Simulation summary

hybrid DFT (HSE06) run on PbPt5Ge (No. 123) finished: unit cell volume (7 atoms) = 117.0 Å³